First-principles data

Calculations on CsRbLiInCl6 (space group #216) with GGA-PBEsol yield a volume of the conventional unit cell (Z = 4) of 1048 Å³ and a volume per atom of 26.21 Å³.
Calculations on NaRhF6 (space group R-3) with r2SCAN meta-GGA (remark: doubtful: the cell may not be fully relaxed) yield a cell volume V (hexagonal axes) of 328.6 Å³ and a number of atoms in the cell of 24.
Calculations on Mn6FeCu (space group #200) with PET-OMat-S (machine-learned potential) yield a volume of the conventional unit cell of 89.23 Å³, a number of formula units Z of 1 and a volume per atom of 11.15 Å³.
Calculations on Ba2TaSnO6 (space group #123) with MACE-MPA-0 (machine-learned potential) yield a unit cell volume (Z = 1) of 150.4 Å³ and a volume per atom of 15.04 Å³.
Calculations on AlOCl (space group #59) with optB86b-vdW yield a volume of the conventional unit cell (6 atoms) of 89.82 Å³.
Calculations on Ir2Cu3 (space group C2/m) with OFR2 yield a volume of the conventional unit cell of 127.6 Å³ and a number of formula units Z of 2.
With r2SCAN meta-GGA, we obtain for CoNiIr2 (space group #119) a unit-cell volume of 100.2 Å³, a number of formula units Z of 2 and a volume per atom of 12.52 Å³.
With r2SCAN+SOC, we obtain for Ta2MoAsP2 (space group #38) a cell volume V (Z = 2) of 190.4 Å³.
Calculations on NbVI6 (space group P-31m) with r2SCAN+D3(BJ) yield a volume of the conventional unit cell (Z = 1) of 288.3 Å³.
With r2SCAN meta-GGA, we obtain for CaFe2Si2 (space group #139) a unit-cell volume (Z = 2) of 158.0 Å³.
Calculations on gamma-TiAl (space group #123) with SevenNet-0 (machine-learned potential) yield a unit cell volume of 32.44 Å³ and a number of formula units Z of 1.
With GGA-PBEsol, we obtain for HfGeAs (space group #129) a unit cell volume (6 atoms) of 108.1 Å³.
Calculations on ScTiN (space group #166) with r2SCAN meta-GGA yield a cell volume (hexagonal axes, Z = 6) of 252.7 Å³.
Calculations on SbAsP2 (space group #8) with DFT-LDA (remark: doubtful: it relaxed to a cell whose proportions differ from the given one's by over 8%) yield a cell volume (24 atoms) of 537.1 Å³.
Calculations on Mg2Pd (space group I4/mcm) with r2SCAN meta-GGA yield a conventional cell volume of 225.7 Å³, a number of atoms in the cell of 12 and a volume per atom of 18.80 Å³.
With PET-OMat-S (machine-learned potential), we obtain for BaCoIrO6 (space group P312) a cell volume (Z = 1) of 131.3 Å³.